Q: What does GGA-PBEsol give for IrRhAl2 [P4/mmm]?
A: The cell volume (Z = 1) is 53.02 Å³.

Q: What does vdW-DF-cx give for GeI2La2 [No. 164]?
A: The unit cell volume (5 atoms) is 183.6 Å³.

Task: estimate the MS2 result for dhcp Al.
Answer: unit-cell volume (4 atoms) 65.29 Å³

Task: estimate the r²SCAN result for B2NaO6Sb [No. 148].
Answer: volume of the unit cell (hexagonal axes) 319.8 Å³, number of formula units Z 3 and volume per atom 10.66 Å³

Task: estimate the r²SCAN-L result for V2GeC [P63/mmc].
Answer: cell volume 94.80 Å³ and number of formula units Z 2

Q: What does r²SCAN+rVV10 give for AuCs [No. 189]?
A: The unit cell volume (Z = 3) is 239.4 Å³.

Q: What does HSE06+D3 give for AgBaCuTe2 [No. 156]?
A: The cell volume V (5 atoms) is 138.9 Å³.

Q: What does PET-OMAD-S (machine-learned potential) give for Mg5ZnO6 [P-4m2]?
A: The cell volume V is 174.7 Å³ and the number of formula units Z is 1.

Q: What does SevenNet-l3i5 (machine-learned potential) give for Ag3Bi2SbSe6 [P-3m1]?
A: The unit-cell volume (Z = 1) is 299.7 Å³.

Task: estimate the r²SCAN+U result for Mg2O3V [No. 164].
Answer: volume of the conventional unit cell 57.24 Å³, number of formula units Z 1 and volume per atom 9.540 Å³

Q: What does r²SCAN+U+rVV10 give for B2Ba2CrO6 [No. 12]?
A: The cell volume (22 atoms) is 291.5 Å³.

Task: estimate the r²SCAN+rVV10 result for Li3Sc3Te2O12 [R3].
Answer: unit cell volume (hexagonal axes) 678.6 Å³ and number of formula units Z 3

Q: What does EAM (force field) give for Au3Co2Fe2Ni5 [No. 8]?
A: The unit cell volume is 301.3 Å³ and the number of atoms in the cell is 24.

Q: What does WC give for GeH6Hg [No. 225]?
A: The cell volume V (32 atoms) is 387.9 Å³.

Q: What does r²SCAN give for ScAl2SiNO [R-3m]?
A: The unit cell volume (hexagonal axes) is 486.6 Å³ and the number of formula units Z is 6.

Task: estimate the r²SCAN result for AgAu6Zn2 [No. 12].
Answer: cell volume V (18 atoms) 302.0 Å³ and volume per atom 16.78 Å³

Q: What does revTPSS give for Ca2MgO8P2 [No. 166]?
A: The unit-cell volume (hexagonal axes, Z = 3) is 431.6 Å³ and the volume per atom is 11.07 Å³.

Task: estimate the SevenNet-l3i5 (machine-learned potential) result for Sn2Si2CGe3 [Cmm2].
Answer: cell volume 703.0 Å³, number of formula units Z 4 and volume per atom 21.97 Å³

Q: What does PET-OMAD-S (machine-learned potential) give for SbSn7 [No. 121]?
A: The cell volume is 432.0 Å³ and the number of atoms in the cell is 16.

Task: estimate the MACE-MPA-0 (machine-learned potential) result for Ag4OS [P-43m].
Answer: volume of the conventional unit cell (6 atoms) 135.3 Å³ and volume per atom 22.55 Å³

Q: What does MACE-MPA-0 (machine-learned potential) give for Hf2PdSb3 [No. 115]?
A: The unit cell volume is 131.0 Å³ and the number of atoms in the cell is 6.

Q: What does GGA-PBE give for TaVN2 [Imm2]?
A: The unit cell volume is 79.37 Å³ and the number of formula units Z is 2.

Task: estimate the DFT-LDA result for AgHfInZn [No. 99].
Answer: unit cell volume 69.49 Å³, number of formula units Z 1 and volume per atom 17.37 Å³

Q: What does PET-OMat-S+D3(BJ) (machine-learned potential) give for BrRhTe [No. 156]?
A: The cell volume V (Z = 1) is 72.63 Å³.